First-principles data

According to DFT (r2SCAN), double perovskite calcium orthotellurate has a Te–O nearest-neighbor distance of 1.92 Å and a Ca–O nearest-neighbor distance of 2.26 Å.
According to r2SCAN+rVV10, the (100) facet of monoclinic BaCuS$_3$ (P2$_1$) (top layer Cu, then 2 S) has an E$_{vac}$ − E$_F$ of 3.9 eV.
At the hybrid DFT (HSE06) level, K2NbF6 (P42/mnm) shows a calculated bandgap of 2.4 eV.
According to r2SCAN+rVV10, trigonal SrPb$_2$(BO$_3$)$_2$ (P$\bar{3}$) has an electron affinity of the monolayer of 1.01 eV, a monolayer thickness t (top to bottom atomic plane) of 5.64 Å, a monolayer strain on release from the crystal of -0.3 %, a bulk layer spacing d of 8.22 Å and a closest atomic contact between neighboring layers of 3.81 Å.
At the DFT (r2SCAN) level, the (10$\bar{1}$0) facet of hexagonal Sr$_2$NiCu (P6$_3$/mmc) (d$_{slab}$ = 3.6 Å) shows an E$_{vac}$ − E$_F$ of 3.2 eV.
At the DFT (r2SCAN) level, tetragonal ordered LaMg$_{0.5}$Zn$_{1.5}$Ag$_2$ (P$\bar{4}$m2) shows an Ag–Zn nearest-neighbor distance of 2.62 Å, a Mg–Ag nearest-neighbor distance of 2.73 Å and a La–Zn nearest-neighbor distance of 3.29 Å.
According to DFT (r2SCAN), monoclinic dysprosium oxysulfate (C2/c) (T/K = 300) has an intragranular κ$_{lat}$ along the a axis (grain size 100 nm) of 2.1 W/mK, a b-axis lattice thermal conductivity of a single 100 nm grain of 4.2 W/mK and a single-grain lattice thermal conductivity κ$_l$ (c axis, 100 nm grain) of 3.9 W/mK.
According to r2SCAN with HSE06 band edges, a Li dopant on a Ca site (LiCa) in monoclinic Ba$_2$Ca(BO$_3$)$_2$ (C2/m) (at the chemical potential limit most favorable to the defect) (remark: further charges may be stable) has a defect formation energy at the valence band maximum (q = 0) of 1.33 eV and a defect formation energy at the valence band maximum (q = -1) of 2.67 eV.
At the DD-RSH-CAM level, a missing F atom (VF) in trigonal SnB$_2$O$_3$F$_2$ (P31m) (remark: further charges may be stable) shows a transition level ε(+1/-1) measured from the VBM of 5.06 eV and a transition level ε(+1/-1) measured down from the CBM of 2.12 eV.
According to HSE06+D3, trigonal MoTeSe (P$\bar{3}$m1) has an E$_{form}$ of -0.5 eV per atom.
At the DFT (r2SCAN) level, monoclinic Mg$_{16}$AgZn$_{12}$ (Cm) shows a resistivity × MFP, worst axis of 20.4 ×10⁻¹⁶ Ω m².
According to HSE06+BSE, BaHfF6 (R-3m) has a lowest direct exciton binding energy of 2.571 eV, a lowest bright exciton energy of 7.150 eV and a n(589 nm) with excitonic effects of 1.607.
At the r2SCAN+rVV10 level, orthorhombic CsTl$_2$HCl$_4$ (Fmm2) shows an electron effective mass m* of 0.40 m0.
According to EAM (force field), rhombohedral Ta$_3$Mo$_2$ (R$\bar{3}$m) has an average volume per atom of 17 Å³ per atom.
According to r2SCAN+rVV10, orthorhombic La$_6$SbS$_4$ (Cmcm) has an electric field gradient (EFG) V$_{zz}$ at antimony nuclei of -10.0 ×10²¹ V/m², a Sb-site field-gradient asymmetry parameter of 0.33, an unsigned quadrupole coupling constant (QCC) of Sb of 132 MHz and a maximum antimony nuclear quadrupole resonance (NQR) frequency of 38.7 MHz.
At the r2SCAN with HSE06 band edges level, the ZnO(10$\bar{1}$0)/Ca$_5$Au$_2$ interface (remark: this method failed its lab check) shows an electron barrier height of -0.11 eV and a hole barrier height of 2.61 eV.